DFT results

## InIrSc (space group P-62m)
DFT (r2SCAN) results
DOS at E_F: 0.60 per eV per atom

## Ga3Pt2Y (space group C2/m)
DFT (r2SCAN) results
bulk resistivity times mean free path along the axis where the product is largest: 39.2 ×10⁻¹⁶ Ω m²

## NiTi3S6 (space group P-31c)
DFT (r2SCAN) results
Ni RMS displacement per axis at 298 K: 0.094 angstrom
Ti RMS displacement per axis at 298 K: 0.085 angstrom
S RMS displacement per axis at 298 K: 0.077 angstrom

## BiMg2O4 (space group I41/amd), Bi_Mg⁰, 28-atom simulation cell, with respect to the elemental phases
SevenNet-l3i5 (machine-learned potential) results
E_form: 3.26 eV

## Ni3Co3W2(10-10) surface (space group R32), 5.8-Å-thick slab
hybrid DFT (HSE06) results
DOS within ~0.2 eV of E_F: 0.346 states/eV per atom
spin polarization P close to the Fermi level: 29.98 %
largest atomic spin magnetic moment: 2.115 Bohr magnetons

## Nd4O4Se3 (space group Amm2)
r2SCAN shifted to the HSE06 gap results
static refractive index n(0): 2.63
optical dielectric constant: 6.92
refractive index n (λ = 589 nm): 3.17
birefringence Δn at long wavelengths: 1.022
refractive-index anisotropy at 589 nm: 2.071
photon energy at which the direct absorption coefficient reaches 1 μm⁻¹: 2.37 eV

## AuLa4AsS2 (space group P2/m)
r2SCAN+rVV10 results
mean Bader atomic volume of lanthanum: 23.0 Å3
mean Bader atomic volume of gold: 35.4 Å3
mean Bader atomic volume of arsenic: 34.4 Å3
mean Bader atomic volume of sulfur: 28.8 Å3

## Zn7Au4Sr3 (space group C2/m)
DFT (r2SCAN) results
computed energy gap including spin-orbit interaction: 0.00 eV